Calculated properties

Task: estimate the r2SCAN+U result for the (100) surface plane of monoclinic CsCuWMo2O10 in P21/m, no. 11 (on: cation).
Answer: adsorption energy E_ads of CO on a surface metal or metalloid cation -0.96 eV, adsorption energy E_ads of H2O on a surface metal or metalloid cation -0.42 eV and cation-site adsorption energy of CO relative to that of H2O -0.53 eV

Q: What does r2SCAN meta-GGA give for the (13-1) surface plane of monoclinic Cu3Cr2IrO6 in C2/m, no. 12 (on: cation)?
A: The adsorption energy E_ads of CO on a surface metal or metalloid cation is -2.99 eV, the adsorption energy E_ads of H2O on a surface metal or metalloid cation is -1.29 eV and the cation-site adsorption energy of CO relative to that of H2O is -1.70 eV.